Computed values

HSE06 gives Cd2HgMg2SeTe4 [Cm] (-3% equibiaxial strain in (010), other strain components zero) a lowest Γ-point phonon frequency excluding acoustic modes (imaginary reported as negative) of 21.79 cm^-1.